First-principles data

optB86b-vdW run on ScAg2 in I4/mmm finished: calculated electronic band gap = 0.00 eV